| formula | space group | functional | result |
|---|---|---|---|
| Rb₂CrAs₂ | Ibam, no. 72 | r2SCAN+rVV10 | volume of the unit cell 642.4 Å³; number of formula units Z 4 |
| Cs₂InAlCl₆ | Fm3̄m, no. 225 | SevenNet-0+D3(BJ) (machine-learned potential) | volume of the unit cell (40 atoms) 1228 Å³ |
| Mg3As2P4 | P-43m | WC | volume of the unit cell (9 atoms) 204.0 Å³ |
| MgZnGeSe2S2 | C2 | SevenNet-l3i5 (machine-learned potential) | volume of the unit cell 337.7 Å³; number of formula units Z 2; volume per atom 24.12 Å³ |
| VRuSi | F-43m | PBEsol | volume of the unit cell (Z = 4) 182.0 Å³ |
| LaIr5 | P6/mmm | PBEsol | volume of the unit cell (Z = 1) 105.1 Å³; volume per atom 17.51 Å³ |
| KLiMgTe₂ | P2/m, no. 10 | r2SCAN | volume of the unit cell (10 atoms) 315.5 Å³ |
| Pb₃HfO₈ | P2, no. 3 | r2SCAN+rVV10 | volume of the unit cell 157.7 Å³; number of formula units Z 1 |
| Ca8CrMo15O32 | C2/m | r2SCAN+U | volume of the unit cell (112 atoms) 1513 Å³ |
| Ni5SiTe2 | I4/mmm | r2SCAN+rVV10 | volume of the unit cell 248.8 Å³; number of formula units Z 2 |
| Pt2GeSn | Amm2 | PET-OMat-S (machine-learned potential) | volume of the unit cell (8 atoms) 155.4 Å³ |
| PtBr₂ | Pnnm, no. 58 | r2SCAN+D4 | volume of the unit cell (Z = 2) 163.1 Å³ |
| MoSTe | P6̄m2, no. 187 | LDA | volume of the unit cell 123.0 Å³; number of formula units Z 2 |
| NpAlB₄ | Pbam, no. 55 | r2SCAN | volume of the unit cell (24 atoms) 247.2 Å³ |
| Ge₄P₅N₃ | R3, no. 146 | LDA | volume of the unit cell (hexagonal axes, Z = 3) 490.0 Å³ |
| Ag2Ge4O9 | Pca21 | PBEsol | volume of the unit cell 729.1 Å³; number of atoms in the cell 60 |